According to HSE06 with spin–orbit coupling, electrons in tetragonal LaZnPO (space group P4/nmm, #129) has a Seebeck coefficient α for a doping density of 1e+18/cm³ at 600 K of -441 μV/K, a Seebeck coefficient α for a doping density of 1e+19/cm³ at 600 K of -249 μV/K and a Seebeck coefficient α for a doping density of 1e+20/cm³ at 600 K of -96 μV/K.
According to r2SCAN with spin–orbit coupling, electrons in rhombohedral cesium dichloroiodide (space group R-3m, #166) has a Seebeck coefficient α for a doping density of 1e+18/cm³ at 600 K of -771 μV/K, a Seebeck coefficient α for a doping density of 1e+19/cm³ at 600 K of -573 μV/K, a Seebeck coefficient α for a doping density of 1e+20/cm³ at 600 K of -376 μV/K and a Seebeck coefficient α for a doping density of 1e+21/cm³ at 600 K of -188 μV/K.
At the r2SCAN with spin–orbit coupling level, holes in CaMg2As2 (space group P-3m1) shows a Seebeck coefficient α for a doping density of 1e+18/cm³ at 600 K of 536 μV/K, a Seebeck coefficient α for a doping density of 1e+19/cm³ at 600 K of 342 μV/K, a Seebeck coefficient α for a doping density of 1e+20/cm³ at 600 K of 177 μV/K and a Seebeck coefficient α for a doping density of 1e+21/cm³ at 600 K of 80 μV/K.
At the r2SCAN with spin–orbit coupling level, electrons in Cu2ZnSnS4 (space group P-42c) (remark: The undoped crystal's own electrons and holes change the coefficient by 10 μV/K or more up to 10¹⁸ per cm³ at 600 K and up to 10¹⁹ at 900 K, and the second set's often at heavier doping and lower temperature too. Those values hang on the gap, and on giving electrons and holes the same relaxation time. r2SCAN usually makes a gap too narrow. HSE06 gives these bands a gap of 1.28 eV) shows a Seebeck coefficient α for a doping density of 1e+18/cm³ at 600 K of -312 μV/K, a Seebeck coefficient α for a doping density of 1e+19/cm³ at 600 K of -162 μV/K and a Seebeck coefficient α for a doping density of 1e+20/cm³ at 600 K of -88 μV/K.